Task: estimate the r2SCAN+rVV10 result for Bi(01-12) [R-3m] on a ZnPtF6(01-12) [R-3] substrate.
Answer: shortest film–substrate distance 2.63 Å and interface dipole potential step ΔV -2.57 eV

Q: What does r2SCAN+rVV10 give for BaMoO3(110) [Pm-3m] on an InP(110) [F-43m] substrate?
A: The shortest film–substrate distance is 2.24 Å and the interface dipole potential step ΔV is -0.903 eV.

Task: estimate the r2SCAN+rVV10 result for I-42d CdSnAs2(100) on P-4m2 InGaAs2(001) [zincblende (100)], fit 4.
Answer: shortest cross-interface distance d_min 2.42 Å

Q: What does r2SCAN+rVV10 give for ThSe(100) [Fm-3m] on a BP(100) [F-43m] substrate, coincidence cell 2?
A: The shortest film–substrate distance is 2.60 Å.